According to DFT-r2SCAN, the barium titanium oxide BaTi₅O₁₁ (P2₁/c, monoclinic) has an energy above the ground-state hull of 1 meV atom⁻¹, a cohesive energy of 6.71 eV atom⁻¹ and a mass density of 4.55 g/cm3. In the lab, it shows a density of 4.58 g/cm³ (monoclinic, calculated from X-ray cell).